Computed values

DFT (LDA) gives C11b niobium disilicide a volume of the conventional unit cell (6 atoms) of 85.53 Å³.

DFT-HSE06 predicts that CdZn₄SeTe₄ (Imm2) has a volume of the conventional unit cell of 578.9 Å³, a number of atoms in the cell of 20 and a volume per atom of 28.95 Å³.

WC gives BaMgIn₃ (I4mm) a volume of the conventional unit cell (10 atoms) of 285.6 Å³.

mBEEF predicts that La₄Tl₂O (I4/mmm) has a volume of the conventional unit cell of 415.9 Å³ and a number of formula units Z of 2.